Computed values

1. Ti5TaC6 in C2/m: r²SCAN+DMFT at 600 K with a fixed double counting, paramagnetic theoretical paramagnetic-phase band gap from dynamical mean-field theory 0.0 eV, effective mass enhancement from dynamical mean-field theory 1.05, DMFT-calculated electronic heat capacity coefficient per f.u. 5.4 mJ/(mol K²), maximum instantaneous local moment along a single axis (DMFT) 1.48 Bohr magnetons, largest screened local moment along one axis from paramagnetic DMFT 0.01 Bohr magnetons
2. Nb2MnFe3 in P63/mmc, double counting: fixed, bands: pbesol, kelvin: 600: PBEsol+DMFT at 600 K with a fixed double counting, paramagnetic theoretical paramagnetic-phase band gap from dynamical mean-field theory 0.0 eV, effective mass enhancement from dynamical mean-field theory 1.87, DMFT-calculated electronic heat capacity coefficient per f.u. 52.1 mJ/(mol K²), largest screened local moment along one axis from paramagnetic DMFT 0.93 Bohr magnetons, maximum instantaneous local moment along a single axis (DMFT) 2.32 Bohr magnetons
3. Ca3LaCo4N4 in P-42m, double counting: following, bands: r2scan, kelvin: 600: r²SCAN+DMFT at 600 K, paramagnetic theoretical paramagnetic-phase band gap from dynamical mean-field theory 0.0 eV, largest screened local moment along one axis from paramagnetic DMFT 0.90 Bohr magnetons, maximum instantaneous local moment along a single axis (DMFT) 1.63 Bohr magnetons
4. Hf4Nb2Mn7 in R-3m, double counting: fixed, bands: r2scan, kelvin: 600: r²SCAN+DMFT at 600 K with a fixed double counting, paramagnetic theoretical paramagnetic-phase band gap from dynamical mean-field theory 0.0 eV, largest screened local moment along one axis from paramagnetic DMFT 1.00 Bohr magnetons, maximum instantaneous local moment along a single axis (DMFT) 2.31 Bohr magnetons
5. L12 MnPd3: PBEsol+DMFT at 600 K with a fixed double counting, paramagnetic theoretical paramagnetic-phase band gap from dynamical mean-field theory 0.0 eV, maximum instantaneous local moment along a single axis (DMFT) 4.21 Bohr magnetons, largest screened local moment along one axis from paramagnetic DMFT 4.13 Bohr magnetons
6. Mg2V3Mo6N12 in P-31m, double counting: fixed, bands: r2scan, kelvin: 600: r²SCAN+DMFT at 600 K with a fixed double counting, paramagnetic theoretical paramagnetic-phase band gap from dynamical mean-field theory 0.0 eV
7. La4Co5Ru in C2, double counting: fixed, bands: r2scan, kelvin: 600: r²SCAN+DMFT at 600 K with a fixed double counting, paramagnetic theoretical paramagnetic-phase band gap from dynamical mean-field theory 0.0 eV, largest screened local moment along one axis from paramagnetic DMFT 0.55 Bohr magnetons, maximum instantaneous local moment along a single axis (DMFT) 1.53 Bohr magnetons
8. Mn7C3 in Pnma: r²SCAN+DMFT at 600 K with a fixed double counting, paramagnetic theoretical paramagnetic-phase band gap from dynamical mean-field theory 0.0 eV, maximum instantaneous local moment along a single axis (DMFT) 2.42 Bohr magnetons, largest screened local moment along one axis from paramagnetic DMFT 1.23 Bohr magnetons
9. MoSi in P4/nmm: r²SCAN+DMFT at 600 K with a fixed double counting, paramagnetic theoretical paramagnetic-phase band gap from dynamical mean-field theory 0.0 eV, effective mass enhancement from dynamical mean-field theory 1.08, DMFT-calculated electronic heat capacity coefficient per f.u. 1.4 mJ/(mol K²), instantaneous local moment from dynamical mean-field theory 1.7 Bohr magnetons, long-time local moment from DMFT 0.05 Bohr magnetons
10. Co4Ni8Zn3Ga in P4/mmm: PBEsol+DMFT at 600 K with a fixed double counting, paramagnetic theoretical paramagnetic-phase band gap from dynamical mean-field theory 0.0 eV, effective mass enhancement from dynamical mean-field theory 2.70, DMFT-calculated electronic heat capacity coefficient per f.u. 262.3 mJ/(mol K²), maximum instantaneous local moment along a single axis (DMFT) 1.70 Bohr magnetons, largest screened local moment along one axis from paramagnetic DMFT 1.30 Bohr magnetons
11. ThVC2 in P63/mmc, double counting: fixed, bands: r2scan, kelvin: 600: r²SCAN+DMFT at 600 K with a fixed double counting, paramagnetic theoretical paramagnetic-phase band gap from dynamical mean-field theory 0.0 eV, effective mass enhancement from dynamical mean-field theory 1.12, DMFT-calculated electronic heat capacity coefficient per f.u. 5.7 mJ/(mol K²), largest screened local moment along one axis from paramagnetic DMFT 0.15 Bohr magnetons, maximum instantaneous local moment along a single axis (DMFT) 1.69 Bohr magnetons
12. Fe4Rh in I4/m, double counting: fixed, bands: pbesol, kelvin: 600: PBEsol+DMFT at 600 K with a fixed double counting, paramagnetic theoretical paramagnetic-phase band gap from dynamical mean-field theory 0.0 eV, largest screened local moment along one axis from paramagnetic DMFT 2.22 Bohr magnetons, maximum instantaneous local moment along a single axis (DMFT) 2.59 Bohr magnetons
13. Ta5Mo6Fe in Immm: PBEsol+DMFT at 600 K with a fixed double counting, paramagnetic theoretical paramagnetic-phase band gap from dynamical mean-field theory 0.0 eV, effective mass enhancement from dynamical mean-field theory 1.41, DMFT-calculated electronic heat capacity coefficient per f.u. 24.8 mJ/(mol K²), instantaneous local moment from dynamical mean-field theory 2.118 Bohr magnetons, long-time local moment from DMFT 1.06 Bohr magnetons
14. Zn2GaMoN4 in Pmn21, double counting: fixed, bands: r2scan, kelvin: 600: r²SCAN+DMFT at 600 K with a fixed double counting, paramagnetic theoretical paramagnetic-phase band gap from dynamical mean-field theory 0.0 eV, largest screened local moment along one axis from paramagnetic DMFT 0.70 Bohr magnetons, maximum instantaneous local moment along a single axis (DMFT) 1.73 Bohr magnetons
15. Ni2Pd9AgTe2 in P4/mmm, double counting: fixed, bands: pbesol, kelvin: 600: PBEsol+DMFT at 600 K with a fixed double counting, paramagnetic theoretical paramagnetic-phase band gap from dynamical mean-field theory 0.0 eV, largest screened local moment along one axis from paramagnetic DMFT 0.75 Bohr magnetons, maximum instantaneous local moment along a single axis (DMFT) 1.06 Bohr magnetons
16. Nb2PdSe6 in C2/m: r²SCAN+DMFT at 600 K with a fixed double counting, paramagnetic theoretical paramagnetic-phase band gap from dynamical mean-field theory 0.0 eV, effective mass enhancement from dynamical mean-field theory 1.07, instantaneous local moment from dynamical mean-field theory 1.632 Bohr magnetons, long-time local moment from DMFT 0.06 Bohr magnetons